Simulation summary

DFT-r2SCAN predicts that CsKSb2SSe3 [P1] (remark: doubtful) has a hole mass (harmonic mean over directions) of 2.970 m_e. DFT-r2SCAN gives BaCa3Cu [Pm-3m] a magnetisation of 0.011 T and a spin polarisation at Fermi level of 13 %. DFT-r2SCAN gives K2CrMoN4 [P1] a mean Bader charge (K) of 0.83 e, a mean Bader charge (Cr) of 1.74 e, a mean Bader charge (Mo) of 2.15 e and a mean Bader charge (N) of -1.39 e. DFT-HSE06 predicts that Dy2NiMnO6 [P21/c] has an electronic permittivity of 5.33, a refractive index of 2.31, a birefringence of 0.055, a reflectance below the gap of 0.156 and an electronic polarisability of 15.2 Å³ per formula unit. DFT-r2SCAN predicts that RbBe2(BO3)F2 [R-3c] (at 300 K) has a lattice thermal conductivity within one 100 nm grain (a) of 4.4 W/(m K), a lattice thermal conductivity within one 100 nm grain (b) of 4.4 W/(m K) and a lattice thermal conductivity within one 100 nm grain (c) of 0.98 W/(m K). r2SCAN+rVV10 gives C18H12F4MnN2O6 [P-1] a quadrupole coupling size (Mn) of 11.7 MHz and a highest NQR line (Mn) of 3.20 MHz. DFT-PBEsol gives Y2OsAgC [P4/mmm] a density of states within about 0.2 eV of the Fermi level of 0.429 states/eV per atom, a shear modulus (Hill average) of 64.42 GPa, a Young's modulus (Hill average) of 165.6 GPa, an elastic constant C11 of 232.2 GPa, an elastic constant C12 of 32.03 GPa and an elastic constant C13 of 56.84 GPa. PBEsol+DMFT predicts that LaCrC2 [Amm2] (at 2 GPa) has a largest lasting moment of a d shell in the paramagnet of 0.992 μB, a largest instantaneous moment of a d shell of 2.196 μB and a mass enhancement of the quasiparticles of 1.934. Experiment gives MgS (Fm-3m) a bulk modulus of 78.9 GPa. DFT-r2SCAN gives MgS [P63mc] a bulk modulus of 60 GPa. r2SCAN with HSE06 band edges gives F_O in rhombohedral LiNbO3 [R3c] (remark: further charges may be stable) a zero phonon line (hole capture at charge 0) of 4.29 eV, a relaxation energy (hole capture at charge 0) of 0.79 eV, a mean phonon energy (hole capture at charge 0) of 88 meV, a lower bound on the Huang Rhys factor (hole capture at charge 0) of 8.9, a classical barrier to nonradiative capture (hole capture at charge 0) of 3.90 eV and an emission peak if radiative (hole capture at charge 0) of 3.51 eV. r2SCAN+rVV10 shifted to the HSE06 gap gives AlNSBr3 [P21/c] a refractive index at 589 nm (along b) of 1.90, a refractive index at 589 nm (at 31° from a) of 2.06 and a refractive index at 589 nm (at 57° from c) of 2.24. DFT-r2SCAN predicts that a (1 0 0) slab of Y2Rh2Zn [C2/c] (19.1 Å film) has a mean distance to the nearest neighbour of 2.650 Å, a distance between the film's outermost nuclei of 17.40 Å and a shortest distance between two atoms of 2.533 Å.